First-principles data

When beta-NaFeO2-type MgSnN2 is calculated with PET-OMat-S (machine-learned potential), the unit cell volume is 229.4 Å³ and the number of formula units Z is 4.
When La6Mg5Zn (Cmmm, No. 65) is calculated with r²SCAN, the unit cell volume is 733.4 Å³ and the number of formula units Z is 2.
When Mn2AlAs3 (P-6m2, No. 187) is calculated with PET-OMat-S (machine-learned potential), the unit cell volume (Z = 1) is 102.1 Å³.
When YGa4ScN6 (P3m1, No. 156) is calculated with WC, the unit cell volume is 157.1 Å³ and the number of atoms in the cell is 12.
We ran r2SCAN+rVV10 on CsCd3Br7 (C2/m, No. 12) and found that its unit cell volume is 670.1 Å³, its number of formula units Z is 2 and its volume per atom is 30.46 Å³.
When GeTi3O8 (R3m, No. 160) is calculated with MACE-MPA-0 (machine-learned potential), the unit cell volume (hexagonal axes) is 862.7 Å³ and the number of atoms in the cell is 36.
When C18H12N4 (P-1) is calculated with rVV10, the unit cell volume is 357.6 Å³, the number of formula units Z is 1 and the volume per atom is 10.52 Å³.
When CaSn2S3 (P-3m1, No. 164) is calculated with HSE06, the unit cell volume (6 atoms) is 146.7 Å³.
When NbPt6Zn (P4/mmm) is calculated with r²SCAN, the unit cell volume (8 atoms) is 121.9 Å³.
We ran r²SCAN on Pd3RhO6 (Cmmm, No. 65) and found that its unit cell volume (20 atoms) is 225.4 Å³.
We ran r²SCAN on VB (Pnma, No. 62) and found that its unit cell volume is 71.96 Å³ and its number of atoms in the cell is 8.
When Ti2IrGa3 (P63/mmc, No. 194) is calculated with r²SCAN, the unit cell volume (12 atoms) is 185.4 Å³ and the volume per atom is 15.45 Å³.
We ran r2SCAN+rVV10 on Cu2ReCl6 (R-3, No. 148) and found that its unit cell volume (hexagonal axes) is 570.5 Å³ and its number of atoms in the cell is 27.
When BaZnP (C2/m, No. 12) is calculated with r²SCAN, the unit cell volume is 332.7 Å³ and the number of formula units Z is 4.
When In4GaAsBi4 (R3m, No. 160) is calculated with PET-OMat-S (machine-learned potential), the unit cell volume (hexagonal axes, Z = 3) is 1105 Å³.
We ran SevenNet-0 (machine-learned potential) on AuFeO2 (R-3m, No. 166) and found that its unit cell volume (hexagonal axes, Z = 3) is 155.4 Å³ and its volume per atom is 12.95 Å³.
When AlBNSb (Pmm2) is calculated with HISS+SOC, the unit cell volume (4 atoms) is 56.25 Å³.
When BaAg2SnS4 (I222, No. 23) is calculated with revPBE, the unit cell volume is 438.4 Å³, the number of atoms in the cell is 16 and the volume per atom is 27.40 Å³.
When Pd6Ge5Sb (P21/m, No. 11) is calculated with r²SCAN, the unit cell volume (24 atoms) is 406.3 Å³ and the volume per atom is 16.93 Å³.
We ran vdW-DF3-opt2 on Bi6Cu3S10I (Pnma, No. 62) and found that its unit cell volume (80 atoms) is 1901 Å³.
When distorted rutile MoO2 is calculated with r²SCAN, the unit cell volume is 132.4 Å³ and the number of formula units Z is 4.
When Ta7S12 (C2/m) is calculated with r2SCAN+rVV10, the unit cell volume is 704.1 Å³, the number of formula units Z is 2 and the volume per atom is 18.53 Å³.
We ran BEEF-vdW on Y2Sc2GeBiTe2 (P2/m) and found that its unit cell volume (Z = 1) is 222.5 Å³.
We ran PBEsol on TiSi (Fm-3m, No. 225) and found that its unit cell volume (Z = 4) is 127.9 Å³.